When conduction electrons in orthorhombic Y$_{2}$P$_{4}$O$_{13}$ in C222$_{1}$, no. 20 is calculated with r2SCAN with spin–orbit coupling, the highest power factor over relaxation time (300 K) is 3.1 ×10¹⁰ W/(m K² s), the highest power factor over relaxation time (600 K) is 7.9 ×10¹⁰ W/(m K² s) and the highest power factor over relaxation time (900 K) is 11 ×10¹⁰ W/(m K² s).
We ran HSE06 with spin–orbit coupling on rhombohedral ordered Hf$_{0.25}$Zr$_{0.75}$S$_{2}$ in R-3m, no. 166 and found that its undoped conductivity over relaxation time (900 K) is 0.00076 ×10¹⁸ per Ω m s.
When rhombohedral HgIn$_{4}$SnS$_{8}$ in R3m, no. 160 is calculated with r2SCAN, the colour CIELAB (L*) is 58, the colour CIELAB (a*) is 0.00, the colour CIELAB (b*) is -5 and the colour CIELAB (C*) is 5.
We ran r2SCAN on Zr3Ru4Zn in P4/mmm and found that its interband ε2 (0.5 eV) is 40, its interband ε2 (0.75 eV) is 22, its interband ε2 (1 eV) is 17, its interband ε2 (1.25 eV) is 19, its interband ε2 (1.5 eV) is 21 and its interband ε2 (2 eV) is 23.
When trigonal Ta$_{3}$WTi$_{2}$C$_{6}$ in P-3m1, no. 164 (uniaxially strained by +1% along [11-20]) is calculated with LDA, the density of states within about 0.4 eV of the Fermi level is 0.337 states/eV per atom.
We ran r2SCAN on Ta2Pd3S8 in Pbam (at 300 K) and found that its median speed (heat carriers along the best direction) is 2.3 km/s and its median lifetime (heat carriers along the best direction) is 28 ps.
When trigonal Cr$_{2}$N (dichromium nitride) in P-31m, no. 162 is calculated with r2SCAN, the largest spin moment within a sphere is 1.99 μB.
When monoclinic Dy$_{2}$Fe$_{12}$P$_{7}$ in Pm, no. 6 is calculated with r2SCAN, the mean Bader basin volume (Dy) is 14.5 Å³, the mean Bader basin volume (Fe) is 10.8 Å³ and the mean Bader basin volume (P) is 16.0 Å³.
When monoclinic BiBS$_{3}$O$_{12}$ in C2/c, no. 15 is calculated with r2SCAN with spin–orbit coupling, the valence spin splitting is 0.00 meV, the valence spin splitting coefficient α is 0.00 eV Å, the conduction spin splitting is 0.00 meV and the conduction spin splitting coefficient α is 0.00 eV Å.
We ran r2SCAN on hexagonal EuZnPH in P6$_{3}$mc, no. 186 and found that its net magnetic moment is 1.7 μB/atom.
When tetragonal CoSn$_{2}$(100) on a rhombohedral Sb(0001) substrate is calculated with r2SCAN+rVV10, the work of separation is 0.56 J/m², the shortest distance across is 2.93 Å and the contact potential is 0.11 eV.
We ran r2SCAN on Ni9ZnSi2 in P4/mmm and found that its formation energy is -0.3 eV/atom.